Calculated properties

With PET-OMAD-S (machine-learned potential), we obtain for CdSnS2 in P4/mmm a unit-cell volume of 86.08 Å³ and a number of atoms in the cell of 4.
With mBEEF, we obtain for HfCuGe in P6_3/mmc a unit-cell volume (Z = 2) of 92.57 Å³.
With r2SCAN, we obtain for Nb2CrN3 in P-6m2 a unit-cell volume of 120.0 Å³, a number of atoms in the cell of 12 and a volume per atom of 9.997 Å³.
Calculations on Mg2CdZn3Te6 in P3m1 with PBEsol yield a unit-cell volume of 367.8 Å³ and a number of atoms in the cell of 12.
With HISS, we obtain for TiTa2W8 in C2/m a unit-cell volume (22 atoms) of 352.8 Å³.
With r2SCAN+rVV10, we obtain for Hf2WO7 in P1 a unit-cell volume of 948.8 Å³ and a number of formula units Z of 8.
With r2SCAN, we obtain for Mo2FeB2 (molybdenum iron boride) in P4/mbm a unit-cell volume of 104.8 Å³ and a number of atoms in the cell of 10.
With MACE-MPA-0 (machine-learned potential), we obtain for Co2Pt2Ni3Al7 in P4/mmm a unit-cell volume of 176.4 Å³ and a number of atoms in the cell of 14.
Calculations on Hf3TiSe8 in Cmmm with LDA yield a unit-cell volume of 519.0 Å³ and a number of formula units Z of 2.
With r2SCAN, we obtain for VFeGa in I4mm a unit-cell volume (Z = 2) of 73.47 Å³.
With r2SCAN+U, we obtain for RaAg2MnV2O8 in P-3 a unit-cell volume (Z = 1) of 199.1 Å³.
Calculations on RbYO2 in P63/mmc with PBE yield a unit-cell volume of 139.4 Å³ and a number of formula units Z of 2.